Computed values

## R-3m CuRhO2(01-12) on Fm-3m MgO(100)
r²SCAN+rVV10 with HSE06 band edges results
valence band offset E$_v$(CuRhO$_2$) − E$_v$(MgO): 1.91 eV
conduction band offset E$_c$(CuRhO$_2$) − E$_c$(MgO): -2.50 eV